First-principles data

When LaAu2GeSb (P4/nmm) is calculated with GGA-PBEsol, the volume of the conventional unit cell (10 atoms) is 224.6 Å³.
We ran LDA on CsMnBiCl6 (P312) and found that its volume of the conventional unit cell (9 atoms) is 283.3 Å³.
We ran MACE-MPA-0 (machine-learned potential) on Sr4Ni3P (Pmm2) and found that its volume of the conventional unit cell is 209.3 Å³ and its number of formula units Z is 1.
When Ag16BiGa7B8S32 (I-4) is calculated with r2SCANh, the volume of the conventional unit cell is 2446 Å³ and the number of formula units Z is 2.
When Nd3MnAlS7 (P63) is calculated with r²SCAN, the volume of the conventional unit cell is 533.3 Å³ and the number of atoms in the cell is 24.
We ran GGA-PBEsol on alpha-gallia and found that its volume of the conventional unit cell (hexagonal axes) is 292.1 Å³ and its number of formula units Z is 6.
When Sc4Au3Ge (R-3m) is calculated with PET-MAD-S 1.6 (machine-learned potential), the volume of the conventional unit cell (hexagonal axes, 24 atoms) is 463.7 Å³.
We ran r2SCAN+rVV10 on RbTlThBr6 (P-31c) and found that its volume of the conventional unit cell is 729.2 Å³ and its number of formula units Z is 2.
When Sb2AlAs3 (P3m1) is calculated with RPBE (remark: doubtful: it relaxed to a cell whose proportions differ from the given one's by over 8%), the volume of the conventional unit cell (Z = 1) is 228.7 Å³.
When YAgTe2 (P-421m) is calculated with r²SCAN, the volume of the conventional unit cell is 239.4 Å³ and the number of formula units Z is 2.
When Sn4PtSe10 (P-3m1) is calculated with rev-vdW-DF2, the volume of the conventional unit cell (15 atoms) is 373.9 Å³ and the volume per atom is 24.92 Å³.
We ran GGA-PBEsol on TiNbC2 (Imma) and found that its volume of the conventional unit cell (Z = 8) is 335.2 Å³.
When CoNiRhSe4 (Cm) is calculated with PET-OMat-S (machine-learned potential), the volume of the conventional unit cell is 240.6 Å³ and the number of atoms in the cell is 14.
When TaVNb2O10 (Pm) is calculated with vdW-DF2 (remark: doubtful: it relaxed to a cell whose proportions differ from the given one's by over 8%), the volume of the conventional unit cell (14 atoms) is 233.1 Å³.
When YLuBiO2 (I4mm) is calculated with optPBE-vdW, the volume of the conventional unit cell (10 atoms) is 200.2 Å³ and the volume per atom is 20.02 Å³.
When VPt2Ge (I4/mmm) is calculated with GGA-PBEsol (remark: not the ground state), the volume of the conventional unit cell (Z = 2) is 115.7 Å³.
We ran MS-B86bl on BaSrO2 (P4/mmm) and found that its volume of the conventional unit cell is 79.56 Å³ and its number of atoms in the cell is 4.
When MgPbSSe (P4/mmm) is calculated with HSE06, the volume of the conventional unit cell (Z = 1) is 97.07 Å³.
When RbTi2CP (P4mm) is calculated with r²SCAN, the volume of the conventional unit cell is 116.3 Å³ and the number of atoms in the cell is 5.
We ran PET-OMat-S (machine-learned potential) on FeCoNi (P3m1) and found that its volume of the conventional unit cell is 33.27 Å³ and its number of formula units Z is 1.
When Fe2Ni (P-3m1) is calculated with MEAM (force field), the volume of the conventional unit cell (Z = 1) is 34.72 Å³.
We ran PET-OMat-S (machine-learned potential) on Sr3SnTe4 (Pmm2) and found that its volume of the conventional unit cell (8 atoms) is 297.0 Å³.
We ran r²SCAN on GeRuSiO6 (P-31m) and found that its volume of the conventional unit cell (18 atoms) is 159.3 Å³.
We ran HSE06 on gallium(III) nitride and found that its volume of the conventional unit cell (Z = 2) is 45.48 Å³.
When VOCl (Pmmn) is calculated with r2SCAN+rVV10, the volume of the conventional unit cell (6 atoms) is 97.97 Å³.
We ran r2SCAN+rVV10 on CeOI (P4/nmm) and found that its volume of the conventional unit cell (Z = 2) is 153.8 Å³.
When lutetium oxyselenide (P-3m1) is calculated with r²SCAN, the volume of the conventional unit cell is 81.00 Å³ and the number of formula units Z is 1.
When Sr2CaO2ClBr (I4mm) is calculated with r²SCAN, the volume of the conventional unit cell (14 atoms) is 297.2 Å³ and the volume per atom is 21.23 Å³.
We ran HSE06 on ZrTa2Rh9 (P-3m1) and found that its volume of the conventional unit cell is 173.6 Å³, its number of formula units Z is 1 and its volume per atom is 14.47 Å³.
When CoIr5 (P4/mmm) is calculated with r²SCAN, the volume of the conventional unit cell is 82.16 Å³ and the number of atoms in the cell is 6.
When Cu2ZnGeSe4 (I-4) is calculated with HSEsol, the volume of the conventional unit cell (16 atoms) is 341.0 Å³.
When defect stannite ZnIn2Se4 (I-42m) is calculated with r2SCAN+rVV10, the volume of the conventional unit cell is 376.7 Å³ and the number of formula units Z is 2.